At the r²SCAN+U and HSE06 level, CrHfF₆ (No. 139) shows a strongest infrared line of 517 cm-1, a strongest infrared line's intensity of 1508 km/mol, a total infrared intensity of 2674 km/mol and a highest polar longitudinal frequency of 645 cm-1.

According to r²SCAN+rVV10 and r²SCAN, Al2Te2Se (Imm2) has a strongest infrared line of 267 cm-1, a strongest infrared line's intensity of 542 km/mol, a total infrared intensity of 1638 km/mol and a highest polar longitudinal frequency of 413 cm-1.

At the DFT-r2SCAN level, CaSnGeO5 (C2/c) shows a strongest infrared line of 742 cm-1, a strongest infrared line's intensity of 850 km/mol, a total infrared intensity of 5219 km/mol and a highest polar longitudinal frequency of 838 cm-1.

According to r²SCAN and PBEsol+U, Sr2CuFeO3S (P4/nmm) has a strongest infrared line of 301 cm-1, a strongest infrared line's intensity of 2036 km/mol, a total infrared intensity of 5566 km/mol and a highest polar longitudinal frequency of 663 cm-1.

At the DFT-r2SCAN level, Na₃SrB₅O₁₀ (No. 2) shows a strongest infrared line of 1237 cm-1, a strongest infrared line's intensity of 2267 km/mol, a total infrared intensity of 12628 km/mol and a highest polar longitudinal frequency of 1521 cm-1.

According to DFT-r2SCAN, ternary skutterudite Ge₃Ir₂S₃ (No. 148) has a strongest infrared line of 206 cm-1, a strongest infrared line's intensity of 496 km/mol, a total infrared intensity of 1864 km/mol and a highest polar longitudinal frequency of 386 cm-1.

At the DFT-r2SCAN level, monoclinic indium orthovanadate (No. 12) shows a strongest infrared line of 620 cm-1, a strongest infrared line's intensity of 983 km/mol, a total infrared intensity of 5204 km/mol and a highest polar longitudinal frequency of 1054 cm-1.

At the r²SCAN+rVV10 and r²SCAN level, ErAgTe2 (P-421m) shows a strongest infrared line of 114 cm-1, a strongest infrared line's intensity of 238 km/mol, a total infrared intensity of 707 km/mol and a highest polar longitudinal frequency of 168 cm-1.

According to DFT-r2SCAN, LiBeSb (No. 186) has a strongest infrared line of 274 cm-1, a strongest infrared line's intensity of 730 km/mol, a total infrared intensity of 1128 km/mol and a highest polar longitudinal frequency of 461 cm-1.

According to DFT-r2SCAN, strontium dioxide (SrO₂) (No. 139) has a strongest infrared line of 210 cm-1, a strongest infrared line's intensity of 579 km/mol, a total infrared intensity of 848 km/mol and a highest polar longitudinal frequency of 401 cm-1.

At the r²SCAN+U and HSE06 level, groatite (NaCaMn₂(HPO₄)₂(PO₄)) shows a strongest infrared line of 2597 cm-1, a strongest infrared line's intensity of 7399 km/mol, a total infrared intensity of 21543 km/mol and a highest polar longitudinal frequency of 2711 cm-1.

According to r²SCAN+U and HSE06, Y2MnCrO6 (P21/c) has a strongest infrared line of 385 cm-1, a strongest infrared line's intensity of 1419 km/mol, a total infrared intensity of 9076 km/mol and a highest polar longitudinal frequency of 738 cm-1.

At the DFT-r2SCAN level, dithallium chromate (Tl₂CrO₄) (No. 12) shows a strongest infrared line of 857 cm-1, a strongest infrared line's intensity of 763 km/mol, a total infrared intensity of 3489 km/mol and a highest polar longitudinal frequency of 942 cm-1.

At the r²SCAN+U and HSE06 level, Ba3Mo2O8 (C2) shows a strongest infrared line of 710 cm-1, a strongest infrared line's intensity of 2341 km/mol, a total infrared intensity of 9774 km/mol and a highest polar longitudinal frequency of 838 cm-1.

According to r²SCAN+rVV10 and r²SCAN, Ba₃SiO (No. 62) has a strongest infrared line of 131 cm-1, a strongest infrared line's intensity of 838 km/mol, a total infrared intensity of 4185 km/mol and a highest polar longitudinal frequency of 308 cm-1.

According to DFT-r2SCAN, Sr5Ge2N6 (C2/c) has a strongest infrared line of 565 cm-1, a strongest infrared line's intensity of 1605 km/mol, a total infrared intensity of 11945 km/mol and a highest polar longitudinal frequency of 757 cm-1.